DFT results

HSE06 predicts that a phosphorus–phosphorus defect pair (P_{Te}–P_{Te}) in CdTe (remark: the host may rearrange around P_Te–P_Te(0)) has a pair binding energy (positive = bound) for neutral pair from neutral constituents of 0.64 eV.
HSE06 gives a calcium–fluorine defect pair (Ca_{Ga}–F_{O}) in β-Ga₂O₃ (C2/m) a pair binding energy (positive = bound) for Ca_{Ga}⁰ + F_{O}⁺ → (Ca_{Ga}-F_{O})⁺ of 0.53 eV and a pair binding energy (positive = bound) for Ca_{Ga}⁻ + F_{O}⁺ → (Ca_{Ga}-F_{O})⁰ of 0.85 eV.
r2SCAN predicts that a lanthanum–vacancy defect pair (La_{Al}–V_{Al}) in α-Al₂O₃ (R3̄c) (remark: La_Al–v_Al can rearrange into a lower defect; v_Al can rearrange into a lower defect) has a pair binding energy (positive = bound) for La_{Al}⁰ + V_{Al}⁻ → (La_{Al}-V_{Al})⁻ of 1.66 eV.
HSE06 predicts that a silicon–oxygen defect pair (Si_{Hf}–Oᵢ) in ordered Hf₀.₅Zr₀.₅O₂ (Pc) (an ordered alloy) (remark: the host may rearrange around O_i(+2)) has a pair binding energy (positive = bound) for Fermi level at the host's own trapped hole's level of 0.85 eV.
HSE06 gives an oxygen–tin defect pair (O_{As}–Sn_{Ga}) in GaAs (remark: the host may rearrange around O_As(-1)) a pair binding energy (positive = bound) for Fermi level at the conduction band minimum of 1.17 eV.
HSE06 gives a chlorine–fluorine defect pair (Cl_{O}–Fᵢ) in monoclinic ZrO₂ (remark: the host may rearrange around Cl_O(+3); F_i(+1) can rearrange into a lower defect; F_i can rearrange into a lower defect) a pair binding energy (positive = bound) for Fermi level at the host's own trapped hole's level of 1.18 eV.
r2SCAN gives N on O's site next to Si on Ge's site in alpha-quartz GeO2 (P3121) a pair binding energy (positive = bound) for N_{O}⁺ + Si_{Ge}⁰ → (N_{O}-Si_{Ge})⁺ of -0.12 eV, a pair binding energy (positive = bound) for N_{O}⁰ + Si_{Ge}⁰ → (N_{O}-Si_{Ge})⁰ of -0.29 eV and a pair binding energy (positive = bound) for N_{O}⁻ + Si_{Ge}⁰ → (N_{O}-Si_{Ge})⁻ of -0.42 eV.
HSE06 gives a boron–gallium defect pair (B_{Si}–Ga_{Si}) in zinc-blende Si₀.₅Ge₀.₅ (an ordered alloy) (remark: B_Si–Ga_Si(-2) can rearrange into a lower defect; B_Si(-1) can rearrange into a lower defect) a pair binding energy (positive = bound) for B_{Si}⁻ + Ga_{Si}⁻ → (B_{Si}-Ga_{Si})²⁻ of -0.27 eV.
HSE06 gives a nitrogen–vacancy defect pair (N_{S}–V_{W}) in 2H-WS₂ (remark: N_S–v_W(-3) may not be converged; v_W(-3) may not be converged) a pair binding energy (positive = bound) for Fermi level at the conduction band minimum of -1.08 eV.
PBE0 predicts that a germanium–oxygen defect pair (Ge_{La}–Oᵢ) in hexagonal La₂O₃ (P3̄m1) (remark: some electrons of Ge_La–O_i(-5) may be the host's own; the host may rearrange around Ge_La–O_i(-5)) has a pair binding energy (positive = bound) for Ge_{La}³⁻ + Oᵢ²⁻ → (Ge_{La}-Oᵢ)⁵⁻ of -0.12 eV.
HSE06 predicts that a carbon–oxygen defect pair (C_{Si}–Oᵢ) in 4H-SiC (P6₃mc) (remark: C_Si–O_i(+3) can rearrange into a lower defect; the host may rearrange around C_Si–O_i(+3); C_Si–O_i can rearrange into a lower defect) has a pair binding energy (positive = bound) for C_{Si}⁰ + Oᵢ⁺ + 2 h⁺ → (C_{Si}-Oᵢ)³⁺ of 1.95 eV.
PBE0 gives Sc on Hf's site next to Sr on Hf's site in monoclinic HfO2 (P21/c) a pair binding energy (positive = bound) for Sc_{Hf}⁻ + Sr_{Hf}²⁻ → (Sc_{Hf}-Sr_{Hf})³⁻ of -0.33 eV.
r2SCAN gives a carbon–chromium defect pair (C_{Si}–Crᵢ) in Si a pair binding energy (positive = bound) for C_{Si}⁰ + Crᵢ⁺ → (C_{Si}-Crᵢ)⁺ of -0.17 eV and a pair binding energy (positive = bound) for C_{Si}⁰ + Crᵢ⁰ → (C_{Si}-Crᵢ)⁰ of 0.28 eV.
HSE06 predicts that a chlorine–copper defect pair (Cl_{O}–Cu_{Zn}) in ZnO has a pair binding energy (positive = bound) for Fermi level at the valence band maximum of 0.14 eV, a pair binding energy (positive = bound) for Fermi level in the middle of the gap of 0.34 eV, a pair binding energy (positive = bound) for Fermi level at the conduction band minimum of 0.81 eV and a pair binding energy (positive = bound) for neutral pair from neutral constituents of 0.81 eV.
HSE06 predicts that a nitrogen–hydrogen defect pair (N_{O}–Hᵢ) in cubic Sc₂O₃ (remark: N_O–H_i(+5) may not be converged) has a pair binding energy (positive = bound) for Fermi level at the host's own trapped hole's level of -0.73 eV.
HSE06 gives a manganese–sulfur defect pair (Mn_{Ga}–S_{N}) in GaN a pair binding energy (positive = bound) for Fermi level at the valence band maximum of -0.69 eV, a pair binding energy (positive = bound) for Fermi level in the middle of the gap of 0.71 eV, a pair binding energy (positive = bound) for Fermi level at the conduction band minimum of 0.71 eV and a pair binding energy (positive = bound) for neutral pair from neutral constituents of 2.31 eV.
PBE0 predicts that a phosphorus–fluorine defect pair (P_{Si}–Fᵢ) in alpha-quartz SiO₂ (P3₂21) (remark: P_Si–F_i(0) is lower with its parts further apart; F_i can rearrange into a lower defect) has a pair binding energy (positive = bound) for P_{Si}⁺ + Fᵢ⁻ → (P_{Si}-Fᵢ)⁰ of 1.12 eV.
PBE0 gives a niobium–vacancy defect pair (Nb_{Sn}–V_{Sn}) in rutile SnO₂ (P4₂/mnm) (remark: the host may rearrange around Nb_Sn–v_Sn(0); Nb_Sn–v_Sn can rearrange into a lower defect; the host may rearrange around v_Sn(-1); v_Sn can rearrange into a lower defect) a pair binding energy (positive = bound) for Nb_{Sn}⁺ + V_{Sn}⁻ → (Nb_{Sn}-V_{Sn})⁰ of 2.26 eV.
HSE06 gives the silicon–vacancy pair (Si_{C}–V_{C}) in diamond (C) a pair binding energy (positive = bound) for Fermi level at the valence band maximum of 4.02 eV, a pair binding energy (positive = bound) for Fermi level in the middle of the gap of 6.13 eV, a pair binding energy (positive = bound) for Fermi level at the conduction band minimum of 8.27 eV and a pair binding energy (positive = bound) for neutral pair from neutral constituents of 4.94 eV.
r2SCAN gives a boron–nitrogen defect pair (B_{Si}–N_{O}) in hafnon (HfSiO₄) (remark: B_Si–N_O(+1) has rearranged away from the named sites) a pair binding energy (positive = bound) for B_{Si}⁰ + N_{O}⁺ → (B_{Si}-N_{O})⁺ of 2.52 eV.
HSE06 gives the indium–vacancy pair (In_{Ge}–V_{Ge}) in Ge a pair binding energy (positive = bound) for In_{Ge}⁻ + V_{Ge}⁰ + h⁺ → (In_{Ge}-V_{Ge})⁰ of 1.61 eV, a pair binding energy (positive = bound) for In_{Ge}⁻ + V_{Ge}⁰ → (In_{Ge}-V_{Ge})⁻ of 1.48 eV, a pair binding energy (positive = bound) for In_{Ge}⁻ + V_{Ge}⁻ → (In_{Ge}-V_{Ge})²⁻ of 1.27 eV and a pair binding energy (positive = bound) for In_{Ge}⁻ + V_{Ge}²⁻ → (In_{Ge}-V_{Ge})³⁻ of 1.03 eV.
PBE0 predicts that Al on Ga's site next to N on O's site in InGaZnO4 (P2/m) (an ordered alloy) (remark: Al_Ga–N_O(+4) has rearranged away from the named sites; Al_Ga–N_O(+4) may not be converged; N_O(+4) may not be converged) has a pair binding energy (positive = bound) for Al_{Ga}⁰ + N_{O}⁴⁺ → (Al_{Ga}-N_{O})⁴⁺ of 0.01 eV.